DFT results

With PBEsol, we obtain for the (010) surface of La2Mn2CGe2 [C2/m] (6.1 Å film) an average nearest-neighbor distance of 2.200 Å, a distance between the top and bottom atomic planes of the slab of 4.029 Å and a minimum interatomic distance of 1.791 Å.
Calculations on HfPd2Cu [P4/mmm, No. 123] with r2SCAN yield an ε_2^inter(3 eV) of 11 and an ε_2^inter(5 eV) of 13.
Calculations on SrLa2Zn2Ga2 [R-3m, No. 166] with r2SCAN yield an ε_2^inter(3 eV) of 11 and an ε_2^inter(5 eV) of 5.2.
Calculations on Pd2CrSe2 [Ibam] with r2SCAN yield a formation energy of -0.31 eV per atom.
Calculations on Ba4Nb14O23 [Cmmm, No. 65] with r2SCAN yield an orbital-resolved DOS at E_F for Ba 5d (eV⁻¹ per Ba atom) of 0.031, an orbital-resolved DOS at E_F for Nb 4d (eV⁻¹ per Nb atom) of 0.60 and an orbital-resolved DOS at E_F for O 2p (eV⁻¹ per O atom) of 0.047.
With r2SCAN + SOC, we obtain for conduction-band electrons in C7H6CuIN4 [C2, No. 5] (remark: The electrons are so heavy that they may hop rather than move in bands, which the calculation assumes) a Seebeck coefficient at 600 K and a carrier concentration of 1e+18 cm⁻³ of -786 μV/K, a Seebeck coefficient at 600 K and a carrier concentration of 1e+19 cm⁻³ of -588 μV/K, a Seebeck coefficient at 600 K and a carrier concentration of 1e+20 cm⁻³ of -389 μV/K and a Seebeck coefficient at 600 K and a carrier concentration of 1e+21 cm⁻³ of -182 μV/K.
Calculations on Li5BiO [Pna21] with r2SCAN yield a formation energy of -1.19 eV per atom.
With r2SCAN+rVV10 with HSE06 band edges, we obtain for the rhombohedral lithium niobate (11-20)/tetragonal magnesium fluoride (100) heterointerface an E_v(LiNbO3) - E_v(MgF2) of 2.01 eV and an E_c(LiNbO3) - E_c(MgF2) of -2.59 eV.
Calculations on C3H6BrLiN2 [P2_1/c, No. 14] with r2SCAN+rVV10 yield an electron occupation of the 2p subshell per carbon atom of 2.7, a DOS-weighted average of E − E_VBM over occupied C 2p states of -4.98 eV, an electron occupation of the 2p subshell per nitrogen atom of 3.3, a DOS-weighted average of E − E_VBM over occupied N 2p states of -3.79 eV, an electron occupation of the 1s subshell per hydrogen atom of 0.6 and a DOS-weighted average of E − E_VBM over occupied H 1s states of -5.03 eV.
Calculations on YMgZn2 [Fm-3m] with r2SCAN yield a shear modulus of elasticity of 42.3 GPa, a Young modulus of 105 GPa, a transverse contraction ratio of 0.24, a mass per unit volume of 5.18 g/cm^3, a bulk modulus under hydrostatic loading of 65.8 GPa and a universal anisotropy index A^U of 0.47.
With HSE06 + SOC, we obtain for p-type transport in CaBi3O6 [R-3, No. 148] a Seebeck coefficient at 900 K and a carrier concentration of 1e+18 cm⁻³ of 18 μV/K, a Seebeck coefficient at 900 K and a carrier concentration of 1e+19 cm⁻³ of 18 μV/K, a Seebeck coefficient at 900 K and a carrier concentration of 1e+20 cm⁻³ of 17 μV/K and a Seebeck coefficient at 900 K and a carrier concentration of 1e+21 cm⁻³ of 4 μV/K.
With PET-OMat-S (machine-learned potential), we obtain for infinite-layer LaNiO2 ((001)-plane biaxial strain: -2.4%, cell clamped out of plane) a lowest q = 0 optical phonon frequency ν_opt (minus sign if imaginary) of -49.18 cm-1.